DFT results

| crystal | space group | functional | result |
|---|---|---|---|
| Cu2PdSnSe4 | I-42m | r2SCAN | bare Drude plasma energy 3.28 eV; smallest eigenvalue of the unscreened plasma frequency tensor 3.17 eV; energy of the lowest plasmon mode 16.13 eV; fraction of incident sunlight absorbed by an opaque specimen 59 %; daylight transmission at 10 nm thickness 64 %; spectral width of the indefinite-permittivity range 0.00 eV |
| HfZrS | P3m1 | r2SCAN | bare Drude plasma energy 3.25 eV; smallest eigenvalue of the unscreened plasma frequency tensor 2.76 eV; energy of the lowest plasmon mode 15.79 eV; fraction of incident sunlight absorbed by an opaque specimen 47 %; daylight transmission at 10 nm thickness 22 %; spectral width of the indefinite-permittivity range 0.00 eV |
| Gd3OsAl3Ge2 | P-62m | r2SCAN | bare Drude plasma energy 2.18 eV; energy of the lowest plasmon mode 15.30 eV; fraction of incident sunlight absorbed by an opaque specimen 53 %; daylight transmission at 10 nm thickness 24 %; spectral width of the indefinite-permittivity range 0.00 eV; mean imaginary dielectric constant ε₂ due to interband transitions at wavelengths of 800 to 2500 nm 14 |
| Pd5Cu7 | C2/m | r2SCAN | bare Drude plasma energy 5.73 eV; smallest eigenvalue of the unscreened plasma frequency tensor 5.40 eV; localized surface plasmon resonance quality factor −ε1/ε2 at 633 nm 0.55; fraction of incident sunlight absorbed by an opaque specimen 33 %; daylight transmission at 10 nm thickness 28 %; spectral width of the indefinite-permittivity range 0.00 eV |
| ScZrRh6 | P6_3/mmc | r2SCAN | bare Drude plasma energy 4.50 eV; smallest eigenvalue of the unscreened plasma frequency tensor 4.42 eV; energy of the lowest plasmon mode 10.12 eV; localized surface plasmon resonance quality factor −ε1/ε2 at 633 nm 0.42; fraction of incident sunlight absorbed by an opaque specimen 33 %; daylight transmission at 10 nm thickness 22 % |
| Mn4NiIrAl2 | P-4m2 | r2SCAN | bare Drude plasma energy 3.98 eV; smallest eigenvalue of the unscreened plasma frequency tensor 2.89 eV; energy of the lowest plasmon mode 17.07 eV; fraction of incident sunlight absorbed by an opaque specimen 48 %; daylight transmission at 10 nm thickness 28 %; spectral width of the indefinite-permittivity range 0.00 eV |
| Sr2Rh4Sb3 | Cmce | r2SCAN | bare Drude plasma energy 3.00 eV; smallest eigenvalue of the unscreened plasma frequency tensor 2.49 eV; energy of the lowest plasmon mode 14.15 eV; localized surface plasmon resonance quality factor −ε1/ε2 at 633 nm 0.05; fraction of incident sunlight absorbed by an opaque specimen 44 %; daylight transmission at 10 nm thickness 33 % |
| YScPd | Pnma | r2SCAN | bare Drude plasma energy 2.26 eV; smallest eigenvalue of the unscreened plasma frequency tensor 1.77 eV; energy of the lowest plasmon mode 12.39 eV; localized surface plasmon resonance quality factor −ε1/ε2 at 633 nm 0.17; fraction of incident sunlight absorbed by an opaque specimen 47 %; daylight transmission at 10 nm thickness 34 % |
| Mg6InSn | P4/mmm | r2SCAN | bare Drude plasma energy 7.04 eV; smallest eigenvalue of the unscreened plasma frequency tensor 6.82 eV; energy of the lowest plasmon mode 11.91 eV; localized surface plasmon resonance quality factor −ε1/ε2 at 633 nm 0.81; fraction of incident sunlight absorbed by an opaque specimen 23 %; daylight transmission at 10 nm thickness 14 % |
| RhGa2Al | Cmcm | r2SCAN | bare Drude plasma energy 4.53 eV; smallest eigenvalue of the unscreened plasma frequency tensor 3.75 eV; energy of the lowest plasmon mode 16.30 eV; fraction of incident sunlight absorbed by an opaque specimen 46 %; daylight transmission at 10 nm thickness 19 %; spectral width of the indefinite-permittivity range 0.00 eV |
| FeB-type NdPt | - | r2SCAN | bare Drude plasma energy 3.81 eV; smallest eigenvalue of the unscreened plasma frequency tensor 3.08 eV; energy of the lowest plasmon mode 11.83 eV; fraction of incident sunlight absorbed by an opaque specimen 46 %; daylight transmission at 10 nm thickness 28 %; spectral width of the indefinite-permittivity range 0.00 eV |
| HfTaCo | Ima2 | r2SCAN | bare Drude plasma energy 2.66 eV; smallest eigenvalue of the unscreened plasma frequency tensor 2.30 eV; energy of the lowest plasmon mode 19.41 eV; localized surface plasmon resonance quality factor −ε1/ε2 at 633 nm 0.11; fraction of incident sunlight absorbed by an opaque specimen 37 %; daylight transmission at 10 nm thickness 18 % |
| Ag2SeBr5 | Cmcm | r²SCAN+rVV10 | bare Drude plasma energy 2.69 eV; smallest eigenvalue of the unscreened plasma frequency tensor 0.11 eV; energy of the lowest plasmon mode 2.21 eV; interband transition threshold 1.87 eV; width of the transparent region above the plasmon frequency 0.00 eV; fraction of incident sunlight absorbed by an opaque specimen 61 % |
| Y3Ni2RhIn3 | P-62m | r2SCAN | bare Drude plasma energy 3.70 eV; smallest eigenvalue of the unscreened plasma frequency tensor 3.44 eV; energy of the lowest plasmon mode 13.03 eV; fraction of incident sunlight absorbed by an opaque specimen 43 %; daylight transmission at 10 nm thickness 26 %; spectral width of the indefinite-permittivity range 0.00 eV |
| Ti6Ir7Al16 | Fm-3m | r2SCAN | bare Drude plasma energy 2.49 eV; fraction of incident sunlight absorbed by an opaque specimen 45 %; daylight transmission at 10 nm thickness 20 %; mean imaginary dielectric constant ε₂ due to interband transitions at wavelengths of 800 to 2500 nm 29 |
| Ca2SnAs2 | P4/mbm | r²SCAN+rVV10 | bare Drude plasma energy 3.14 eV; smallest eigenvalue of the unscreened plasma frequency tensor 2.89 eV; energy of the lowest plasmon mode 14.35 eV; fraction of incident sunlight absorbed by an opaque specimen 48 %; spectral width of the indefinite-permittivity range 0.00 eV |